PBE0 run on KSnSO₄F (P1̄, triclinic) finished: total magnetic moment per formula unit = 0.00 μB
HSE06 hybrid DFT run on RuFeO₄ (P2₁/c, monoclinic) finished: total magnetic moment per formula unit = 0.00 μB
r²SCAN+U run on CoInO3 (P63mc) finished: total magnetic moment per formula unit = 0.00 μB
r2SCAN meta-GGA run on Ta₃Ti₂CoO₁₂ (Cmm2, orthorhombic) finished: total magnetic moment per formula unit = 0.00 μB
r2SCAN meta-GGA run on Al₅Pt₃Th₂ (Cmc2₁, orthorhombic) finished: total magnetic moment per formula unit = 0.00 μB
DFT (PBEsol) run on Ir₅Co₃Ru₄ (C2, monoclinic) (remark: another spin order may be lower) finished: total magnetic moment per formula unit = 0.77 μB
r2SCAN meta-GGA run on rosiaite-type strontium metaantimonate finished: total magnetic moment per formula unit = 0.00 μB
DFT (PBEsol) run on AlCo (R-3m) (remark: another spin order may be lower) finished: total magnetic moment per formula unit = 0.58 μB
r²SCAN+rVV10 run on strontium nitride iodide (R3̄m, rhombohedral) finished: total magnetic moment per formula unit = 0.00 μB
HSE06 hybrid DFT run on BaNa₂GeTe₄ (I4̄2m, tetragonal) finished: total magnetic moment per formula unit = 0.00 μB
r2SCAN meta-GGA run on Zn₃AgMg₂ (P6₃/mmc, hexagonal) finished: total magnetic moment per formula unit = 0.00 μB
r2SCAN meta-GGA run on CuAcF₆ (R3̄m, rhombohedral) (remark: another spin order may be lower) finished: total magnetic moment per formula unit = 2.0 μB
r²SCAN+rVV10 run on TlSbSeS (Pm, monoclinic) finished: total magnetic moment per formula unit = 0.00 μB
r2SCAN meta-GGA run on CoMn₂B₂ (Cmmm, orthorhombic) finished: total magnetic moment per formula unit = 6.93 μB
DFT (PBEsol) run on B2 cobalt monosilicide finished: total magnetic moment per formula unit = 0.49 μB
revTPSS run on Al₄FeCr (Cmmm, orthorhombic) (remark: the magnetic order is undecided) finished: total magnetic moment per formula unit = 2.00 μB